At the r2SCAN+U level, VHP2O7 in P2_1 shows an effective mass of electrons along the crystallographic b axis of 14 mₑ and an effective electron mass at 17° to the ab-plane normal of 34 mₑ.
At the r2SCAN+rVV10 level, LaBrCl2 in P2_1/m shows a Br NQCC (absolute value) of 51.3 MHz and a Br NQR frequency ν_NQR (highest line) of 27.5 MHz.
According to DFT-PBEsol, a neutral Sr monovacancy in TaLaSr2O6 in P2_1/c (40-atom supercell) (remark: doubtful: two programs disagree under PBEsol) has a highest spin magnetic moment among all atomic sites of 0.428 μ_B.
At the DFT-r2SCAN level, RhNiLaSbP in P4/nmm shows an optical reflectivity R at 450 nm of 47 %, an optical reflectivity R at 550 nm of 48 %, an optical reflectivity R at 633 nm of 51 % and an optical reflectivity R at 650 nm of 50 %.
At the DFT-r2SCAN level, AuYOTe in P4/nmm shows a 5s orbital population per Te atom (occupied states) of 1.8, a band center ε_5s − E_VBM of occupied Te states of -11.51 eV, a 5p orbital population per Te atom (occupied states) of 4.6 and a band center ε_5p − E_VBM of occupied Te states of -2.84 eV.
At the r2SCAN+U level, the V 2p3/2 core level of ZnV2O4 in I41/a shows a BE relative to the VBM of 514.59 eV.
According to r2SCAN+rVV10, Fr5PdO2Se in P4/mmm has a magnetization M of 0.11 μB per atom.
At the r2SCAN+rVV10 level, Mg2Sr5Sb5F in Cmcm shows a plasma energy ħω_p of 0.46 eV, an RMS Fermi velocity of 2.24 ×10⁵ m/s, a λ × ρ_0 of 595 ×10⁻¹⁶ Ω m², a ħω_p,min of 0.14 eV, a maximum plasma energy ħω_p of 0.61 eV and a figure of merit ρλ along the optimal transport axis of 373 ×10⁻¹⁶ Ω m².